Simulation summary

crystal & space group & theory & result \\
\hline
Cs$_{2}$SiF$_{6}$ & Fm$\bar{3}$m & r2SCAN & unit-cell volume 701.6 Å³; number of formula units Z 4; volume per atom 19.49 Å³ \\
kotoite-type Mg$_{3}$(BO$_{3}$)$_{2}$ & - & PBE & unit cell volume (Z = 2) 211.0 Å³ \\
4H-Si & - & r2SCAN & unit-cell volume 160.8 Å³; number of atoms in the cell 8 \\
YCoO$_{3}$ & R$\bar{3}$c & LDA & unit cell volume (hexagonal axes, Z = 6) 289.9 Å³ \\
IrMoNi2Si4 & Pm & PBEsol & unit-cell volume 104.1 Å³; number of atoms in the cell 8; volume per atom 13.01 Å³ \\
KCuH$_{3}$ & Pm$\bar{3}$m & LDA & unit cell volume (5 atoms) 46.97 Å³; volume per atom 9.395 Å³ \\
K5NBr2 & P4/mmm & PET-OMat-S (machine-learned potential) & cell volume V (Z = 1) 278.9 Å³ \\
BaPbSn$_{2}$O$_{6}$ & P4/mmm & PBEsol & unit cell volume 137.9 Å³; number of atoms in the cell 10 \\
BaSrC$_{2}$O$_{6}$ & Pm & r2SCAN & unit-cell volume 145.3 Å³; number of formula units Z 1; volume per atom 14.53 Å³ \\
Ca$_{4}$BiO$_{3}$ & P6$_{3}$/mmc & rev-vdW-DF2 & conventional cell volume 277.6 Å³; number of formula units Z 2 \\
Ni$_{3}$In$_{2}$Bi$_{2}$ & C2/m & SevenNet-0 (machine-learned potential) & conventional cell volume (14 atoms) 274.2 Å³; volume per atom 19.59 Å³ \\
Rb$_{2}$Sr$_{3}$Cl$_{8}$ & C2/m & r2SCAN+rVV10 & unit-cell volume 943.5 Å³; number of formula units Z 2 \\